Simulation summary

Sr3Ti2ReO9 (P-3m1) / r2SCAN+U / energy gain of the lowest magnetic state found (collinear or noncollinear) over the trial's own order 17.5 meV per magnetic atom / energy lowering due to spin noncollinearity with the structure frozen 11.3 meV per magnetic atom / ∠(Si, Sj) for the closest spins that are neither parallel nor antiparallel 120 deg / energy gain of noncollinear order over the lowest collinear state 11.1 meV per magnetic atom / noncoplanar stabilization energy relative to the most stable coplanar or collinear spin configuration 0.0 meV per magnetic atom / energy of the FM state above the lowest magnetic order (collinear or noncollinear) 158 meV per magnetic atom